DFT results

As4BaPd8 [I4/m] was studied in DFT (r2SCAN), where its reflectance (450 nm) equals 40 %, its reflectance (550 nm) equals 54 %, its reflectance (633 nm) equals 59 % and its reflectance (650 nm) equals 60 %.
Au4Ca3Zn4 [Immm] was studied in DFT (r2SCAN), where its reflectance (450 nm) equals 62 %, its reflectance (550 nm) equals 75 %, its reflectance (633 nm) equals 76 % and its reflectance (650 nm) equals 76 %.
Within DFT (r2SCAN), ordered In0.6Ga0.4 [P4/mbm] is found to have a reflectance (450 nm) of 88 %, a reflectance (550 nm) of 89 %, a reflectance (633 nm) of 88 % and a reflectance (650 nm) of 88 %.
LaFeP [P4/nmm] was studied in r2SCAN+rVV10, where its reflectance (450 nm) equals 41 %, its reflectance (550 nm) equals 49 %, its reflectance (633 nm) equals 51 % and its reflectance (650 nm) equals 53 %.
Within r2SCAN+rVV10, Ru2I5Br [Amm2] is found to have a reflectance (450 nm) of 28 %, a reflectance (550 nm) of 34 %, a reflectance (633 nm) of 31 % and a reflectance (650 nm) of 31 %.
As3CaRh6Sb [P-6m2] was studied in DFT (r2SCAN), where its reflectance (450 nm) equals 50 %, its reflectance (550 nm) equals 52 %, its reflectance (633 nm) equals 50 % and its reflectance (650 nm) equals 50 %.
Ba2Pt2Sr [C2/m] was studied in DFT (r2SCAN), where its reflectance (450 nm) equals 36 %, its reflectance (550 nm) equals 36 %, its reflectance (633 nm) equals 34 % and its reflectance (650 nm) equals 34 %.
Within DFT (r2SCAN), CdPd2Yb2 [P4/mbm] is found to have a reflectance (450 nm) of 50 %, a reflectance (550 nm) of 66 %, a reflectance (633 nm) of 62 % and a reflectance (650 nm) of 62 %.